Simulation summary

Formula & Symmetry & System & Functional & Result \\
\hline
hexagonal MnPtGa & P63/mmc & - & r²SCAN & mean atoms-in-molecules (AIM) basin volume for Mn 11.2 Å3; mean atoms-in-molecules (AIM) basin volume for Pt 21.7 Å3; mean atoms-in-molecules (AIM) basin volume for Ga 12.3 Å3 \\
Zr5InSb2 & I4/mcm & 121Sb Mössbauer spectrum & r²SCAN & isomer shift at Sb nuclei (InSb standard) 2.23 mm/s; e²qQ for Sb -5.44 mm/s; principal component of the electric field gradient at the antimony site 12.4 ×10²¹ V/m²; η of the EFG at Sb 0.72 \\